Calculated properties

Task: estimate the r2SCAN result for Na₄MgWO₆ (space group C2).
Answer: unit cell volume (24 atoms) 270.0 Å³

Q: What does r2SCAN give for ScMgIn (space group P6̄2m)?
A: The unit cell volume is 205.4 Å³ and the number of formula units Z is 3.

Task: estimate the LDA result for CaZnAgGa (space group F4̄3m).
Answer: unit cell volume (16 atoms) 286.3 Å³

Q: What does MACE-MPA-0 (machine-learned potential) give for Pt₃In₃Sn₂ (space group Pmm2)?
A: The unit cell volume is 183.6 Å³ and the number of atoms in the cell is 8.